First-principles data

- VW2Cr3(110) surface in P4/mmm, 8.4 Å film: PBEsol+DMFT linear specific heat coefficient γ 15.954 mJ/(mol K²)
- PdNi2InSb in P3m1: PBEsol+DMFT linear specific heat coefficient γ 8.165 mJ/(mol K²)
- molybdenum mononitride (MoN) in I4/mmm, on the lattice of CrN: PBEsol+DMFT linear specific heat coefficient γ 3.352 mJ/(mol K²)
- TiRhCoTl in I-4m2: PBEsol+DMFT linear specific heat coefficient γ 25.540 mJ/(mol K²)
- HfNi4Cd in F-43m: PBEsol+DMFT linear specific heat coefficient γ 13.380 mJ/(mol K²)
- VCrTi2Ta2C6 in C2: PBEsol+DMFT linear specific heat coefficient γ 18.96 mJ/(mol K²)
- NbVCu2Ge4 in P4mm: PBEsol+DMFT linear specific heat coefficient γ 7.776 mJ/(mol K²)
- Hf2SnNbSe8 in P3m1: PBEsol+DMFT linear specific heat coefficient γ 9.54 mJ/(mol K²)